Simulation summary

Compound & Space group & Theory & Result \\
\hline
IrYCaO6 & P-31c & r2SCAN meta-GGA & energy above hull (E_hull) 119 meV atom⁻¹; cohesive energy 5.45 eV per atom; electronic DOS g(E_F) 0.38 per eV per atom; bare Sommerfeld coefficient 8.01 mJ/(mol K²); mass density 5.62 g/cc; formation energy E_f calculated with spin–orbit coupling (SOC) -2.082 eV per atom \\
PtIrCaGe2 & P4/nmm & r2SCAN meta-GGA & energy above hull (E_hull) 0.0 meV atom⁻¹; cohesive energy 5.33 eV per atom; electronic DOS g(E_F) 0.36 per eV per atom; bare Sommerfeld coefficient 4.25 mJ/(mol K²); mass density 10.41 g/cc; formation energy E_f calculated with spin–orbit coupling (SOC) -0.780 eV per atom \\
Zn5Au12Ca2 & R-3m & r2SCAN meta-GGA & energy above hull (E_hull) 57 meV atom⁻¹; cohesive energy 3.13 eV per atom; electronic DOS g(E_F) 0.32 per eV per atom; bare Sommerfeld coefficient 14.2 mJ/(mol K²); mass density 13.12 g/cc; formation energy E_f calculated with spin–orbit coupling (SOC) -0.366 eV per atom \\
PbCd2Th & P4/mmm & r2SCAN meta-GGA & energy above hull (E_hull) 15 meV atom⁻¹; cohesive energy 2.99 eV per atom; electronic DOS g(E_F) 0.47 per eV per atom; bare Sommerfeld coefficient 4.48 mJ/(mol K²); mass density 10.34 g/cc; formation energy E_f calculated with spin–orbit coupling (SOC) -0.281 eV per atom \\
Pd5Te8Se2 & Cm & r2SCAN+rVV10 & energy above hull (E_hull) 5 meV atom⁻¹; cohesive energy 3.52 eV per atom; electronic DOS g(E_F) 0.43 per eV per atom; bare Sommerfeld coefficient 15.3 mJ/(mol K²); mass density 8.05 g/cc; formation energy E_f calculated with spin–orbit coupling (SOC) -0.336 eV per atom \\
IrLa3Ca & C2 & r2SCAN meta-GGA & energy above hull (E_hull) 29 meV atom⁻¹; cohesive energy 4.60 eV per atom; electronic DOS g(E_F) 0.96 per eV per atom; bare Sommerfeld coefficient 11.35 mJ/(mol K²); mass density 6.17 g/cc; formation energy E_f calculated with spin–orbit coupling (SOC) -0.389 eV per atom \\
Ag3Ca & P6_3/mmc & r2SCAN meta-GGA & energy above hull (E_hull) 60 meV atom⁻¹; cohesive energy 2.85 eV per atom; electronic DOS g(E_F) 0.34 per eV per atom; bare Sommerfeld coefficient 3.24 mJ/(mol K²); mass density 7.26 g/cc \\
LaPdPt2 & P4/mmm & r2SCAN meta-GGA & energy above hull (E_hull) 85 meV atom⁻¹; cohesive energy 5.74 eV per atom; electronic DOS g(E_F) 0.31 per eV per atom; bare Sommerfeld coefficient 2.92 mJ/(mol K²); mass density 14.15 g/cc; formation energy E_f calculated with spin–orbit coupling (SOC) -0.845 eV per atom \\
Zn4MgSc2Ca & R-3m & r2SCAN meta-GGA & energy above hull (E_hull) 85 meV atom⁻¹; cohesive energy 2.47 eV per atom; electronic DOS g(E_F) 0.51 per eV per atom; bare Sommerfeld coefficient 9.52 mJ/(mol K²); mass density 4.46 g/cc \\
PtRhCa2N & P4/mmm & r2SCAN meta-GGA & energy above hull (E_hull) 86 meV atom⁻¹; cohesive energy 4.78 eV per atom; electronic DOS g(E_F) 0.42 per eV per atom; bare Sommerfeld coefficient 5.00 mJ/(mol K²); mass density 7.12 g/cc; formation energy E_f calculated with spin–orbit coupling (SOC) -0.730 eV per atom \\
Al3ZnCa & I-4m2 & r2SCAN meta-GGA & energy above hull (E_hull) 60 meV atom⁻¹; cohesive energy 3.12 eV per atom; electronic DOS g(E_F) 0.19 per eV per atom; bare Sommerfeld coefficient 2.25 mJ/(mol K²); mass density 3.07 g/cc \\
NiSeO2 & Pm & r2SCAN+U & energy above hull (E_hull) 328 meV atom⁻¹; electronic DOS g(E_F) 0.10 per eV per atom; bare Sommerfeld coefficient 0.96 mJ/(mol K²); mass density 5.27 g/cc \\